DFT results

According to GGA-PBE, hexagonal NbSi₂ has a conventional cell volume of 132.7 Å³ and a number of formula units Z of 3.